Simulation summary

| Compound | Space group | Method | Result |
|---|---|---|---|
| InVBr4 (indium vanadium bromide) | C2/m | r2SCAN+U+rVV10 | barycentre of the filled part of the Br 4p band referenced to the Fermi energy -4.10 eV |
| EuCuP (europium copper phosphide) | P63/mmc | r2SCAN | barycentre of the filled part of the P 3p band referenced to the Fermi energy -3.39 eV |